Calculated properties

Calculations on chalcopyrite As$_{2}$BeSi (I$\bar{4}$2d) with r2SCAN yield a unit-cell volume (16 atoms) of 302.9 Å³.

With MACE-MPA-0 (machine-learned potential), we obtain for Pt2Co2GeSi3 (Pm) a unit-cell volume of 110.6 Å³ and a number of formula units Z of 1.

Calculations on O$_{5}$SiSnZn (P$\bar{1}$) with r2SCAN+rVV10 yield a unit-cell volume (32 atoms) of 358.7 Å³.

Calculations on CsCl-type AlIr with LDA yield a unit-cell volume (2 atoms) of 26.17 Å³.

Calculations on Au3Cu2 (C2/m) with r2SCAN+SOC yield a unit-cell volume of 151.4 Å³, a number of atoms in the cell of 10 and a volume per atom of 15.14 Å³.

With r2SCAN, we obtain for Pd6AgZn (P4/mmm) a unit-cell volume of 119.7 Å³ and a number of atoms in the cell of 8.

Calculations on Al$_{2}$Ga$_{2}$P$_{3}$Sb (Cm) with PBEsol yield a unit-cell volume (16 atoms) of 355.2 Å³.

With r2SCAN, we obtain for B$_{8}$HfIr$_{6}$Ta (P$\bar{6}$) a unit-cell volume (16 atoms) of 172.6 Å³.